When Sc4TiSe3 (Cmmm) is calculated with hybrid DFT (HSE06) (remark: not the ground state), the total magnetic moment per formula unit is 3.81 μB.